Computed values

Q: What does r2SCAN meta-GGA give for LaZn2Al2 (I4/mmm)?
A: The volume-normalised absorption cross-section of a small spherical particle in water over 400–700 nm is 12 μm²/μm³ and the volume-normalised absorption cross-section of a small spherical particle in water over 700–1350 nm is 4.9 μm²/μm³.

Task: estimate the r2SCAN meta-GGA result for MnFe2Co3 (P4/mmm).
Answer: volume-normalised absorption cross-section of a small spherical particle in water over 400–700 nm 12 μm²/μm³ and volume-normalised absorption cross-section of a small spherical particle in water over 700–1350 nm 4.7 μm²/μm³

Task: estimate the r2SCAN meta-GGA result for Pt<sub>4</sub>CuZnAl<sub>2</sub> (R-3m).
Answer: volume-normalised absorption cross-section of a small spherical particle in water over 400–700 nm 26 μm²/μm³ and volume-normalised absorption cross-section of a small spherical particle in water over 700–1350 nm 4.7 μm²/μm³

Task: estimate the r2SCAN meta-GGA result for PtAg4Au (P4/mmm).
Answer: volume-normalised absorption cross-section of a small spherical particle in water over 400–700 nm 29 μm²/μm³ and volume-normalised absorption cross-section of a small spherical particle in water over 700–1350 nm 2.8 μm²/μm³

Task: estimate the r2SCAN meta-GGA result for NiIrPt (P4/nmm).
Answer: volume-normalised absorption cross-section of a small spherical particle in water over 400–700 nm 11 μm²/μm³ and volume-normalised absorption cross-section of a small spherical particle in water over 700–1350 nm 2.0 μm²/μm³

Task: estimate the r2SCAN meta-GGA result for ZrTi<sub>2</sub>Rh (Immm).
Answer: volume-normalised absorption cross-section of a small spherical particle in water over 400–700 nm 15 μm²/μm³ and volume-normalised absorption cross-section of a small spherical particle in water over 700–1350 nm 3.8 μm²/μm³

Q: What does r2SCAN meta-GGA give for TiP2 (I4/mcm)?
A: The volume-normalised absorption cross-section of a small spherical particle in water over 400–700 nm is 9.5 μm²/μm³ and the volume-normalised absorption cross-section of a small spherical particle in water over 700–1350 nm is 3.3 μm²/μm³.

Task: estimate the r2SCAN+rVV10 result for AA-stacked graphite (C).
Answer: volume-normalised absorption cross-section of a small spherical particle in water over 400–700 nm 9.6 μm²/μm³ and volume-normalised absorption cross-section of a small spherical particle in water over 700–1350 nm 5.0 μm²/μm³

Q: What does r2SCAN meta-GGA give for La8Ir3 (R-3)?
A: The volume-normalised absorption cross-section of a small spherical particle in water over 400–700 nm is 19 μm²/μm³ and the volume-normalised absorption cross-section of a small spherical particle in water over 700–1350 nm is 5.6 μm²/μm³.

Q: What does r2SCAN meta-GGA give for MnFe<sub>3</sub>Al<sub>2</sub> (Cmmm)?
A: The volume-normalised absorption cross-section of a small spherical particle in water over 400–700 nm is 18 μm²/μm³ and the volume-normalised absorption cross-section of a small spherical particle in water over 700–1350 nm is 4.6 μm²/μm³.

Q: What does r2SCAN meta-GGA give for LaAgGa (Imm2)?
A: The volume-normalised absorption cross-section of a small spherical particle in water over 400–700 nm is 19 μm²/μm³ and the volume-normalised absorption cross-section of a small spherical particle in water over 700–1350 nm is 4.7 μm²/μm³.

Q: What does r2SCAN meta-GGA give for CaAg<sub>2</sub>Al<sub>2</sub> (I4/mmm)?
A: The volume-normalised absorption cross-section of a small spherical particle in water over 400–700 nm is 26 μm²/μm³ and the volume-normalised absorption cross-section of a small spherical particle in water over 700–1350 nm is 3.5 μm²/μm³.